{"formula": "Er2Ni12As7", "sg": "P-6", "xc": "PBE", "unit cell volume [Å³]": 288.3, "number of atoms in the cell": 21, "volume per atom [Å³]": 13.73}
{"formula": "In6NPAs4", "sg": "Pm", "xc": "r2SCAN", "unit cell volume [Å³]": 305.7, "number of formula units Z": 1}
{"formula": "Cd2ZnSeTe2", "sg": "P3m1", "xc": "Stillinger-Weber (force field)", "unit cell volume (6 atoms) [Å³]": 179.5}
{"formula": "elemental rubidium", "sg": "Im-3m", "xc": "revPBE", "unit cell volume (2 atoms) [Å³]": 153.8}
{"formula": "BaAu2", "sg": "P6/mmm", "xc": "PBE+D3", "unit cell volume (3 atoms) [Å³]": 84.92}
{"formula": "wurtzite Si0.5Ge0.5", "xc": "r2SCAN", "unit cell volume [Å³]": 85.20, "number of atoms in the cell": 4}
{"formula": "Mn4Si", "sg": "Pm-3m", "xc": "r2SCAN", "unit cell volume [Å³]": 90.85, "number of formula units Z": 1}
{"formula": "InGaSbN", "sg": "P4/nmm", "xc": "r2SCAN", "unit cell volume [Å³]": 161.9, "number of atoms in the cell": 8}